crystal & space group & functional & result \\
\hline
BaHgSe$_2$ & #140 & r2SCAN+rVV10 & unit cell volume 505.6 Å³; number of atoms in the cell 16 \\
Ag$_2$HgSiO$_4$ & #82 & MACE-MPA-0 (machine-learned potential) & unit cell volume 226.9 Å³; number of formula units Z 2 \\
α-quartz silicon dioxide & - & rigid-ion Morse (force field) & unit cell volume (Z = 3) 114.1 Å³; volume per atom 12.68 Å³ \\
Ca6HfO8 & Fm-3m & PBEsol & unit cell volume 850.9 Å³; number of atoms in the cell 60; volume per atom 14.18 Å³ \\
CuNiBi$_2$In$_8$ & #139 & r²SCAN & unit cell volume (Z = 2) 620.0 Å³; volume per atom 25.83 Å³ \\
As$_2$SeSCl$_2$ & #6 & r2SCAN+D3(BJ) & unit cell volume (Z = 1) 144.1 Å³ \\
Heusler Co$_2$MnGa & #225 & r²SCAN & unit cell volume 182.7 Å³; number of atoms in the cell 16 \\
TaCrMo4C4 & P2/m & MACE-MPA-0 (machine-learned potential) & unit cell volume (Z = 1) 113.9 Å³; volume per atom 11.39 Å³ \\
Cd$_3$SnCl$_8$ & #166 & r2SCAN+rVV10 & unit cell volume (hexagonal axes, Z = 3) 933.5 Å³ \\
NiZnAs & F-43m & PBEsol & unit cell volume 175.7 Å³; number of formula units Z 4; volume per atom 14.65 Å³ \\
CuAl$_6$ & #12 & EAM (force field) & unit cell volume (14 atoms) 208.5 Å³ \\
BaSr$_2$CaSe$_4$ & #10 & PET-OMat-S (machine-learned potential) & unit cell volume 253.9 Å³; number of formula units Z 1 \\